DFT results

| compound | space group | theory | result |
|---|---|---|---|
| TaWSi2C4 | P3m1 | MACE-MPA-0 (machine-learned potential) | cell volume 94.86 Å³; number of formula units Z 1 |
| Cu2SnSiH12 | P-1 | SevenNet-0 (machine-learned potential) | volume of the unit cell (16 atoms) 137.3 Å³ |